| crystal | symmetry | theory | result |
|---|---|---|---|
| InS | P-6m2 | r2SCAN+rVV10 | exfoliation energy (E_exf) 15.5 meV/Å²; energy per atom required to isolate a layer from the bulk 50 meV atom⁻¹; single-layer ionization energy (IE) 6.67 eV; single-layer electron affinity 4.36 eV |
| Ce2Te5 | Cmcm | r2SCAN+rVV10 | exfoliation energy (E_exf) 22.5 meV/Å²; energy per atom required to isolate a layer from the bulk 32 meV atom⁻¹; monolayer density of states at the Fermi level 1.32 per eV per atom; Φ_monolayer 5.14 eV; net magnetisation M of the isolated layer 0.08 μB per formula unit |
| CaSO4·2H2O | C2/c | r2SCAN+rVV10 | exfoliation energy (E_exf) 25.9 meV/Å²; energy per atom required to isolate a layer from the bulk 34 meV atom⁻¹; E_exf (unrelaxed layer) 50.3 meV/Å²; interlayer binding energy for an energetically more favourable stacking 38.7 meV/Å²; single-layer ionization energy (IE) 7.05 eV |
| Ti2SbSe2 | R-3m | r2SCAN+rVV10 | exfoliation energy (E_exf) 22.7 meV/Å²; energy per atom required to isolate a layer from the bulk 53 meV atom⁻¹; monolayer density of states at the Fermi level 0.86 per eV per atom; Φ_monolayer 5.09 eV; net magnetisation M of the isolated layer 1.23 μB per formula unit |
| Cu2Te3Zr | P21/m | r2SCAN+rVV10 | exfoliation energy (E_exf) 18.4 meV/Å²; energy per atom required to isolate a layer from the bulk 70 meV atom⁻¹; interlayer binding energy for an energetically more favourable stacking 19.5 meV/Å² |
| SeTe2Y2 | R-3m | r2SCAN+rVV10 | exfoliation energy (E_exf) 16.8 meV/Å²; single-layer E_vac − E_VBM (E_vac − EF for a metal) 6.171 eV; isolated-layer net areal moment density m/A 0 μB per nm²; calculated minimum vertical gap of the isolated monolayer minus its band gap 0.65 eV; calculated band gap increase from bulk to freestanding monolayer 0.23 eV |
| HfSbTe4 | C2/m | r2SCAN+rVV10 | exfoliation energy (E_exf) 19.5 meV/Å²; energy per atom required to isolate a layer from the bulk 95 meV atom⁻¹; monolayer density of states at the Fermi level 0.43 per eV per atom; Φ_monolayer 5.35 eV; out-of-plane distance between a layer's outermost nuclei 3.52 Å |
| NaOH·H2O | P21/c | r2SCAN+rVV10 | exfoliation energy (E_exf) 19.4 meV/Å² |